First-principles data

Calculations on ZrRuNiIn in F-43m, No. 216 with MACE-MPA-0 (machine-learned potential) yield a cell volume V of 265.6 Å³ and a number of atoms in the cell of 16.

Calculations on Sc2CuAgSn2S6 in Cm with PET-OMAD-S (machine-learned potential) yield a unit-cell volume (24 atoms) of 487.9 Å³ and a volume per atom of 20.33 Å³.